First-principles data

Co<sub>5</sub>FeMn<sub>6</sub> (space group Immm, orthorhombic) by r2SCAN (remark: doubtful: the cell isn't fully relaxed) → net moment 23.07 μB/formula unit